First-principles data

compound	space group	functional	result
Fe4 Hf3 V1	P4/mmm, No. 123	PBEsol	unit cell volume (8 atoms) 111.7 Å³
B2 IrAl	Pm-3m, No. 221	PBE	volume of the unit cell (Z = 1) 27.43 Å³; volume per atom 13.72 Å³